{"formula": "monoclinic intermetallic In2SnBi2", "sg": "C2/m, monoclinic", "xc": "r2SCAN+rVV10", "band centre from the Fermi level (filled shells, Sn 5p) [eV]": -3.01, "electrons per atom (filled shells, Bi 6s)": 1.9, "band centre from the Fermi level (filled shells, Bi 6s) [eV]": -10.77, "electrons per atom (filled shells, Bi 6p)": 3.0, "band centre from the Fermi level (filled shells, Bi 6p) [eV]": -2.84}
{"formula": "Ag4HgGe2S7", "sg": "Cc", "xc": "DD-r2SCANH with spin-orbit coupling", "excess of the least direct gap over the band gap by DD-r2SCANH [eV]": 0.06}
{"formula": "orthorhombic calcium platinum oxide (Ca2PtO4)", "sg": "Cmmm, orthorhombic", "xc": "MACE-MPA-0 (machine-learned potential)", "volume [Å³ per atom]": 14.6}
{"formula": "Cmcm Ca3VN3(100) on P21/c TaON(100)", "xc": "r2SCAN+rVV10 with HSE06 band edges", "valence offset (film less substrate) [eV]": 2.07, "conduction offset (film less substrate) [eV]": 0.899}
{"formula": "A7 P", "sg": "R-3m", "case": "-0.5% uniaxial strain along [1-100]", "xc": "r2SCAN", "density of states within about 0.2 eV of the Fermi level [states/eV per atom]": 0.143}
{"formula": "orthorhombic indium protactinium oxide (InPaO4)", "sg": "P21212, orthorhombic", "xc": "r2SCAN", "electronic permittivity by r2SCAN": 4.62}
{"formula": "Mo2WSe6", "sg": "Cm", "case": "at 1.5 GPa", "xc": "rVV10", "lowest optical phonon at the zone centre (negative if imaginary) [cm⁻¹]": 107.9}
{"formula": "monoclinic barium yttrium bismuth oxide (Ba2YBiO6)", "sg": "C2/m, monoclinic", "xc": "r2SCAN", "computed least direct gap with spin-orbit coupling [eV]": 2.73}
{"formula": "V2MnRh3", "sg": "Cmmm", "xc": "r2SCAN", "unscreened plasma energy of free electrons [eV]": 4.62, "least unscreened plasma energy over polarisations [eV]": 3.74, "lowest plasmon [eV]": 10.40, "sunlight absorbed by an opaque piece [%]": 35, "daylight through a 10 nm film [%]": 11, "width of hyperbolic range [eV]": 0.00}
{"formula": "tetragonal intermetallic CaRhIrGa2", "sg": "P4/nmm, tetragonal", "xc": "r2SCAN", "mean Bader charge (Ca) [e]": 1.45, "mean Bader charge (Rh) [e]": -0.82, "mean Bader charge (Ir) [e]": -1.47, "mean Bader charge (Ga) [e]": 0.42}
{"formula": "BiMnF5", "sg": "C2/c", "xc": "r2SCAN+U", "mean spins with what they induce (Mn) [μB]": 5}
{"formula": "tetragonal intermetallic La2MgZn4In3", "sg": "P-4m2, tetragonal", "xc": "r2SCAN", "states at the Fermi level [per eV per atom]": 0.35}
{"formula": "triclinic cobalt ruthenium fluoride (CoRuF6)", "sg": "P1, triclinic", "xc": "r2SCAN+U", "elastic constant (C24) [GPa]": 0.0, "elastic constant (C25) [GPa]": 1.1, "elastic constant (C26) [GPa]": -9.1, "elastic constant (C34) [GPa]": -2.9, "elastic constant (C35) [GPa]": 1.1, "elastic constant (C36) [GPa]": 0.2}
{"formula": "Sr2EuTe3", "sg": "P-3m1", "xc": "r2SCAN+rVV10", "site moments (Eu) [μB]": 6.91}
{"formula": "rhombohedral sodium scandium lead oxide (NaScPb2O6)", "sg": "R3, rhombohedral", "case": "V_Pb^{0} (site 1 of 2), 30-atom cell", "xc": "r2SCAN", "mean outward shift of the defect site's first shell of neighbours [Å]": 0.239, "largest shift of a host atom [Å]": 0.314}
{"formula": "almandine (Fe3Al2Si3O12)", "xc": "r2SCAN+D3", "remark": "D3 may have made this false", "computed band gap [eV]": 0.84}